Computed values

Within r²SCAN, BaSn3 [P63/mmc, #194] is found to have a magnetic moment per atom of 0.0 μ_B/atom.
Within r²SCAN+U, LiMgFeF6 [Cmmm, #65] is found to have a magnetic moment per atom of 0.0 μ_B/atom.
CeMgF6 [P42/m, #84] was studied in r²SCAN+U, where its magnetic moment per atom equals 0.0 μ_B/atom.
alpha-SnO [P4/nmm] was studied in r²SCAN+rVV10, where its magnetic moment per atom equals 0.0 μ_B/atom.
Within r²SCAN, Cs2Pd2TeSe4 [Fmmm, #69] is found to have a magnetic moment per atom of 0.0 μ_B/atom.
Lu3AgAu2In3 [P-62m, #189] was studied in r²SCAN, where its magnetic moment per atom equals 0.0 μ_B/atom.
YAuCl6 [C2, #5] was studied in r²SCAN+rVV10, where its magnetic moment per atom equals 0.0 μ_B/atom.
Within r²SCAN+U, Sr2TaMoO6 [I4/m, #87] is found to have a magnetic moment per atom of 0.0 μ_B/atom.
Within r²SCAN+U, NaNiMoF6 [P-31c] (remark: the magnetic order is undecided) is found to have a magnetic moment per atom of 0.6 μ_B/atom.
Within r²SCAN, BaMgGa3 [I-4m2, #119] is found to have a magnetic moment per atom of 0.0 μ_B/atom.
Within r²SCAN+U, Li3Ni2RuO6 [C2, #5] is found to have a magnetic moment per atom of 0.0 μ_B/atom.
Within r²SCAN+rVV10, SmSI [Pmmn, #59] (remark: 4f moments left out) is found to have a magnetic moment per atom of 0.0 μ_B/atom.
Tl2Mn2ThSe5 [C2/m] was studied in r²SCAN, where its magnetic moment per atom equals 0.0 μ_B/atom.
Within r²SCAN, Ra2IBrF2 [P4/nmm, #129] is found to have a magnetic moment per atom of 0.0 μ_B/atom.
MoBeB4 [P6/mmm, #191] was studied in PBE, where its magnetic moment per atom equals 0.0 μ_B/atom.
Within r²SCAN+U, Fe2BP3O12 [P63/m, #176] is found to have a magnetic moment per atom of 0.0 μ_B/atom.
Within HSE06, Ba2CuBi [Fm-3m] is found to have a magnetic moment per atom of 0.0 μ_B/atom.
Within r²SCAN+U, Co5Mn2O8 [Immm] is found to have a magnetic moment per atom of 0.3 μ_B/atom.
CaGe2 (calcium digermanide) [I41/amd, #141] was studied in r²SCAN, where its magnetic moment per atom equals 0.0 μ_B/atom.
Within r²SCAN, Rb2Sr(SeO4)2 [R-3m] is found to have a magnetic moment per atom of 0.0 μ_B/atom.
Within r²SCAN, Ca3Al4Si2 [P-62m, #189] is found to have a magnetic moment per atom of 0.0 μ_B/atom.
Within r²SCAN+rVV10, Nb2PTe2 [P63/mmc, #194] is found to have a magnetic moment per atom of 0.1 μ_B/atom.
Within PBEsol, CsSn2 [P-3m1, #164] is found to have a magnetic moment per atom of 0.0 μ_B/atom.
Within r²SCAN, Rb2KO(NO2) [I4cm, #108] is found to have a magnetic moment per atom of 0.0 μ_B/atom.
Cs2CaSiO4 [P21/m] was studied in r²SCAN, where its magnetic moment per atom equals 0.0 μ_B/atom.
Within r²SCAN, Zn3(PO4)2 (zinc orthophosphate) [P21/c, #14] is found to have a magnetic moment per atom of 0.0 μ_B/atom.
Mo3Be [Pm-3n, #223] was studied in PBE, where its magnetic moment per atom equals 0.0 μ_B/atom.
Within PBE, LiTlF4 [P21212, #18] is found to have a magnetic moment per atom of 0.0 μ_B/atom.
Within r²SCAN+rVV10, Cs3KHgSe3 [P31c, #159] is found to have a magnetic moment per atom of 0.0 μ_B/atom.
Within r²SCAN+rVV10, NaHgP [P63/mmc, #194] is found to have a magnetic moment per atom of 0.0 μ_B/atom.
GdNbH8 [C2/c, #15] was studied in r²SCAN (remark: the magnetic order is undecided), where its magnetic moment per atom equals 0.7 μ_B/atom.
RhCd2H [P4/mmm, #123] was studied in r²SCAN, where its magnetic moment per atom equals 0.0 μ_B/atom.